With r²SCAN+rVV10 with HSE06 band edges, we obtain for ZrS2 monolayer in contact with VSe2 (remark: this method failed a lab check: a barrier's change between two contacts, against spectra) a Schottky barrier to the conduction band of 0.340 eV and a Schottky barrier to the valence band of 1.65 eV.
Calculations on monolayer MoTe2 on VN(100) with r²SCAN+rVV10 with HSE06 band edges (remark: this method failed a lab check: a barrier's change between two contacts, against spectra) yield a Schottky barrier to the conduction band of 0.339 eV and a Schottky barrier to the valence band of 1.036 eV.
With r²SCAN+rVV10 with HSE06 band edges, we obtain for a film of Rh(001) on fluorite-type ThO2(110) a Schottky barrier to the conduction band of 3.11 eV.
With r²SCAN+rVV10 with HSE06 band edges, we obtain for a film of Ir(001) on rhombohedral perovskite-type LaAlO3(11−20) a Schottky barrier to the conduction band of 2.01 eV.
With r²SCAN+rVV10 with HSE06 band edges, we obtain for a TbZn(110) [Pm-3m] contact on AlF3(01-12) [R-3c] (remark: this method failed a lab check: a barrier's change between two metals on one substrate; 4f levels left out) a Schottky barrier to the conduction band of 2.79 eV and a Schottky barrier to the valence band of 7.95 eV.
With r²SCAN with HSE06 band edges, we obtain for the HfB2/Cd2SeTe(001) interface (remark: this method failed a lab check: a barrier's change between two contacts on one III–V crystal; this method failed a lab check: a barrier's change between two nitrides or other such compounds on Si or Ge) a Schottky barrier to the conduction band of -0.06 eV and a Schottky barrier to the valence band of 1.16 eV.
With r²SCAN with HSE06 band edges, we obtain for the PtTe2/4H-SiC(000-1) interface (remark: this method failed its lab check) a Schottky barrier to the conduction band of 1.65 eV and a Schottky barrier to the valence band of 1.49 eV.
With r²SCAN+rVV10 with HSE06 band edges, we obtain for a film of Sn(100) on orthorhombic perovskite-type CaSnO3(001) a Schottky barrier to the conduction band of 0.74 eV.
Calculations on h-BN monolayer in contact with TiN(110) with r²SCAN+rVV10 with HSE06 band edges yield a Schottky barrier to the conduction band of 1.401 eV and a Schottky barrier to the valence band of 4.22 eV.
Calculations on monolayer InSe on Bi(0001) with r²SCAN+rVV10 with HSE06 band edges (remark: this method failed a lab check: a barrier's change between two contacts, against spectra) yield a Schottky barrier to the conduction band of 0.231 eV and a Schottky barrier to the valence band of 2.18 eV.
With r²SCAN+rVV10 with HSE06 band edges, we obtain for an IrO2(110) [P42/mnm] contact on BaGeF6(11-20) [R-3m] (remark: this method failed a lab check: a barrier's change between two metals on one substrate) a Schottky barrier to the conduction band of 3.09 eV and a Schottky barrier to the valence band of 5.46 eV.
Calculations on an a-Hf2Ta2O9 gate dielectric on MoS2 monolayer with r²SCAN with hybrid band edges (remark: a learned potential made the glass; this method failed its lab check) yield a ΔEc (Hf2Ta2O9 minus MoS2) of 1.535 eV and a ΔEv (barrier for holes from MoS2 into Hf2Ta2O9) of 2.255 eV.
Calculations on the Zr/BP(110) interface with r²SCAN with HSE06 band edges (remark: this method failed a lab check: a barrier's change between two contacts on one III–V crystal; this method failed a lab check: a barrier's change between two nitrides or other such compounds on Si or Ge) yield a Schottky barrier to the conduction band of 1.05 eV and a Schottky barrier to the valence band of 0.90 eV.
With r²SCAN with HSE06 band edges, we obtain for ScIr on c-BN(001) (remark: this method failed its lab check) a Schottky barrier to the conduction band of 3.25 eV and a Schottky barrier to the valence band of 2.53 eV.
Calculations on an a-Y0.9La0.1O1.5 gate dielectric on GaN with r²SCAN with hybrid band edges (remark: a learned potential made the glass; this method failed a lab check: barrier for electrons) yield a ΔEc (Y0.9La0.1O1.5 minus GaN) of 1.409 eV.
Calculations on the ScZn12/Si(110) interface with r²SCAN with HSE06 band edges (remark: this method failed its lab check) yield a Schottky barrier to the conduction band of 0.44 eV and a Schottky barrier to the valence band of 0.68 eV.
With r²SCAN with HSE06 band edges, we obtain for the NbGa3/Cd2SeTe(001) interface (remark: this method failed its lab check) a Schottky barrier to the conduction band of 0.05 eV and a Schottky barrier to the valence band of 1.04 eV.
With r²SCAN+rVV10 with HSE06 band edges, we obtain for a Zr(10-10) [P63/mmc] contact on Fe3Al2Si3(001) [P-1] (remark: this method failed a lab check: a barrier's change between two metals on one substrate) a Schottky barrier to the conduction band of 0.81 eV and a Schottky barrier to the valence band of 0.20 eV.
Calculations on Hf5Si3 on Si(001), with segregated Be with r²SCAN with HSE06 band edges (remark: this method failed its lab check) yield a Schottky barrier to the conduction band of 0.36 eV and a Schottky barrier to the valence band of 0.76 eV.
With r²SCAN+rVV10 with HSE06 band edges, we obtain for RuAl(110) on LiYF4(101) (scheelite structure) a Schottky barrier to the conduction band of 4.02 eV.
With r²SCAN+rVV10 with HSE06 band edges, we obtain for Cmcm ZrSi(010) on I4/mmm Ba2ZnN2(001) (remark: this method failed a lab check: a barrier's change between two metals on one substrate) a Schottky barrier to the conduction band of 0.98 eV and a Schottky barrier to the valence band of 0.20 eV.
With r²SCAN+rVV10 with HSE06 band edges, we obtain for a Ta(110) [Im-3m] contact on GdTaO4(010) [P2/c] (remark: this method failed a lab check: a barrier's change between two metals on one substrate; 4f levels left out) a Schottky barrier to the conduction band of 1.18 eV and a Schottky barrier to the valence band of 4.42 eV.
With r²SCAN+rVV10 with HSE06 band edges, we obtain for P63/mmc Tc(10-10) on C2/m Al2O3(100) (remark: this method failed a lab check: a barrier's change between two metals on one substrate) a Schottky barrier to the conduction band of 2.39 eV and a Schottky barrier to the valence band of 4.24 eV.
Calculations on hydrogen in an interstitial site at the 4H-SiC(0001)/TiN(111) interface (2D concentration of 3.05×10¹⁴ atoms per cm²) with HSE06 (remark: the cell has a built-in field; an idealized interface; the same calculation in r2SCAN failed its lab check on Si and Ge) yield an n-type Schottky barrier ΦBn of 1.39 eV and a barrier height for hole injection from the contact of 1.74 eV.